Simulation summary

According to GFN1-xTB (tight binding), orthorhombic In3AuP4 [#47] (remark: doubtful: it relaxed to a cell whose proportions differ from the given one's by over 8%) has a unit cell volume of 153.8 Å³, a number of formula units Z of 1 and a volume per atom of 19.23 Å³.
At the TM level, hexagonal SrZnSi [#194] shows a unit cell volume (Z = 2) of 139.1 Å³.
According to GGA-PBE, orthorhombic HfTi3O8 [#47] has a unit cell volume of 117.7 Å³ and a number of formula units Z of 1.
According to PBEsol+D3(BJ)+U, rhombohedral BaZnGe2O6 [#148] has a unit cell volume (hexagonal axes) of 409.2 Å³ and a number of atoms in the cell of 30.